Computed values

We ran the study of adsorption in HSE06 (starting from r2SCAN+rVV10's structures) on the (100) surface of CuGaGeTe4 (I-4) (slab: large) and found that its ΔE_ads(CO) at the HSE06 level is -0.59 eV. We ran the study of adsorption in HSE06 (starting from r2SCAN+rVV10's structures) on the (130) surface of Zr3PtC (Cmcm) (slab: large) and found that its ΔE_ads(CO) at the HSE06 level is -2.47 eV.